First-principles data

When FeNbSb (F-43m) is calculated with HSE06 with spin–orbit coupling, the equilibrium electron-hole pair density of the undoped crystal at 900 K is 9.4e+16 cm⁻³. We ran r²SCAN+U on LiCa2Mn2Si5O15H (P-1) and found that its average net Bader charge per Li atom is 0.91 e, its average net Bader charge per Ca atom is 1.64 e, its average net Bader charge per Mn atom is 1.58 e, its average net Bader charge per H atom is 0.65 e, its average net Bader charge per Si atom is 3.32 e and its average net Bader charge per O atom is -1.64 e. We ran r²SCAN on ordered Cu2Te0.5Se2.5 (Pmmn) and found that its mean atomic volume is 21.0 A^3/atom. When La4NiO8 (Cmmm) is calculated with r²SCAN+U, the energy above the convex hull is 81 meV per atom and the D_calc is 6.87 g cm⁻³. When Ba4PbTi3O12 (Im-3m) is calculated with r²SCAN with spin–orbit coupling, the spin splitting of the valence band is 0.00 meV, the valence-band spin-splitting coefficient α is 0.00 eV Å, the conduction band spin-splitting energy is 0.00 meV and the CB spin-splitting coefficient α is 0.00 eV Å. When a-Hf0.67Sc0.28Al0.05O0.734N0.734 is calculated with r²SCAN+rVV10 (remark: a learned potential made the glass), the harmonic lattice specific heat C_V at 100 K is 0.124 J/(g K), the harmonic lattice specific heat C_V at 150 K is 0.185 J/(g K), the harmonic lattice specific heat C_V at 200 K is 0.234 J/(g K), the harmonic lattice specific heat C_V at 250 K is 0.271 J/(g K), the harmonic lattice specific heat C_V at 300 K is 0.298 J/(g K) and the harmonic lattice specific heat C_V at 400 K is 0.333 J/(g K). When ZnPtSc2 (P4/mmm) is calculated with r²SCAN, the PDOS(E_F) of scandium 3d orbitals per eV per atom of Sc is 0.73, the PDOS(E_F) of platinum 5d orbitals per eV per atom of Pt is 0.18 and the PDOS(E_F) of zinc 3d orbitals per eV per atom of Zn is 0.017. When n-type conduction in AlBa2LiS4 (P21/m) is calculated with HSE06 with spin–orbit coupling, the 300 K Seebeck coefficient when doped to 1e+18 carriers per cubic centimeter is -408 uV/K, the 300 K Seebeck coefficient when doped to 1e+19 carriers per cubic centimeter is -217 uV/K and the 300 K Seebeck coefficient when doped to 1e+20 carriers per cubic centimeter is -71 uV/K. We ran mBEEF on YLaCd4 (F-43m) and found that its electronic DOS in a window of about ±0.2 eV centered on the Fermi energy is 0.666 states/eV per atom. We ran r²SCAN with spin–orbit coupling on Ba2ZnHfS5 (Cmc21) (remark: The undoped crystal's own electrons and holes change the coefficient by 10 μV/K or more up to 10¹⁸ per cm³ at 900 K, and the second set's often at heavier doping and lower temperature too. Those values hang on the gap, and on giving electrons and holes the same relaxation time. r2SCAN usually makes a gap too narrow. HSE06 gives these bands a gap of 1.90 eV) and found that its intrinsic a-axis thermopower at 900 K is -649 uV/K, its undoped thermopower at 900 K with ∇T along b is 352 uV/K and its thermoelectric power of the undoped crystal parallel to the c axis at 900 K is -411 uV/K. We ran optB88-vdW on In4Rh2YLa (C2/m) (P = 3 GPa) and found that its electronic DOS in a window of about ±0.4 eV centered on the Fermi energy is 0.508 states/eV per atom. When La4AsP2O (Cmcm) is calculated with r²SCAN+rVV10, the g(E_F) is 0.40 per eV per atom. When BaAsO2Cl (Cmcm) is calculated with HSE06, the calculated minimum vertical gap between the valence and conduction bands is 4.20 eV and the calculated energy gap including spin-orbit interaction is 4.19 eV. When the (100) surface of C12H8N4S4Zn (C2/c) (S termination above CH) is calculated with r²SCAN+rVV10, the E − E_VBM of occupied surface states is 0.17 eV and the mean in-plane tensile surface stress is 0.0 N/m. We ran r²SCAN on MgYLa14 (Amm2) and found that its formation enthalpy is 0.01 eV per atom. We ran r²SCAN on Be3ZnLi2B2O8 (P-4) and found that its ε_misfit on Ge(001) (best match with symmetry retained) is 0.3 %, its minimal coincident interface area (MCIA) with Ge(001) at 2% tolerance is 16 Å², its epitaxial strain on Ge(001) (best simple symmetry-preserving lattice match) is 0.3 % and its in-plane strain for the best simple epitaxial match to the germanium (001) substrate is 0.3 %. When TaTi3Ru4 (Im-3m) is calculated with GGA-PBEsol, the ΔH_mix relative to TiRu (Pm-3m) and TaRu (Pm-3m) is -26.38 meV per atom. When ScTeBr (C2/m) is calculated with LDA, the direction-averaged hole mass m_h (harmonic mean) is 0.450 m₀. When NaInNpBr6 (P-31c) is calculated with r²SCAN+rVV10, the saturation magnetisation μ_0M_s is 0.11 T. When SnMn6CrN2 (P4/mmm) is calculated with r²SCAN, the imaginary part of the interband dielectric function at 0.5 eV is 46, the imaginary part of the interband dielectric function at 0.75 eV is 37, the imaginary part of the interband dielectric function at 1 eV is 30, the imaginary part of the interband dielectric function at 1.25 eV is 24, the imaginary part of the interband dielectric function at 1.5 eV is 20 and the imaginary part of the interband dielectric function at 2 eV is 19. When a Te monovacancy in AlAgTe2 (I-42d) (at the defect's most favorable μ limit) is calculated with r²SCAN+rVV10 with HSE06 band edges, the formation energy ΔE_f with the Fermi level at the center of the bandgap is 2.18 eV. We ran anisotropic Eliashberg theory in r²SCAN on LiB (R-3m) (spin-orbit: if heavy) and found that its anisotropic Migdal–Eliashberg critical temperature T_c (r²SCAN, SOC-corrected where applicable) is 20.3 K. When Zn5Au3Sc2 (Cmc21) is calculated with r²SCAN, the mean atomic volume is 17.2 A^3/atom. We ran HSEsol on a freestanding sheet of HfLi2Br6 (P-31m) (2 ML) and found that its calculated bandgap energy is 4.43 eV. When TaCsSBr4 (C2) is calculated with r²SCAN+rVV10, the first-neighbor distance r(Ta–S) is 2.16 angstrom, the first-neighbor distance r(Ta–Br) is 2.51 angstrom and the first-neighbor distance r(Cs–Br) is 3.70 angstrom. We ran rVV10 on ordered PtSe1.5Te0.5 (P3m1) and found that its electronic DOS in a window of about ±0.4 eV centered on the Fermi energy is 0.344 states/eV per atom. When Ta2O5 (C2/m) (at 600 K) is calculated with r²SCAN, the median group velocity of heat-carrying phonons along the direction of lowest thermal conductivity is 2.9 km/s and the median lifetime of phonons carrying heat along the worst-conducting direction is 2.2 ps. When FrCuPaSe3 (Cmcm) is calculated with r²SCAN+rVV10, the m_h* (∥ a) is 27 m₀. When Sn3O4 (P42/mbc) (600 K) is calculated with r²SCAN, the phonon thermal conductivity is 3.4 W/(m K), the lattice thermal conductivity κ_l in the absence of isotopic disorder is 3.5 W/(m K), the lattice thermal conductivity including grain-boundary scattering (100 nm grains) is 2.4 W/(m K), the lattice thermal diffusivity is 1.5 mm²/s, the constant-volume heat capacity is 2.34 MJ/(m³ K) and the heat-capacity-weighted anharmonic linewidth (% of frequency) is 3.9. When 1T-CrS2 is calculated with r²SCAN, the electronic DOS in a window of about ±0.4 eV centered on the Fermi energy is 0.875 states/eV per atom. We ran r²SCAN+D3(BJ) on ordered AuAlSe1.5Te0.5 (C2) and found that its ε_∞ (isotropic average) is 8.186 and its long-wavelength index of refraction (isotropic average) is 2.861. We ran r²SCAN with HSE06 band edges on N vacancy in Y(CN2)F (P21/m) (site 2e at 0.56 0.25 0.78) (remark: further charges may be stable) and found that its 0–0 transition energy for hole capture starting from charge state 0 is 3.75 eV, its reorganisation energy λ for hole capture by a centre of charge 0 is 0.89 eV, its mean phonon energy of the q → q + 1 hole-capture transition with q = 0 is 119 meV, its classical activation energy for non-radiative capture of a hole by the defect with charge 0 is 2.30 eV, its emission peak energy for radiative hole capture in charge state 0 is 2.86 eV and its FWHM at 300 K of the luminescence from hole capture by a centre of charge 0 is 0.77 eV.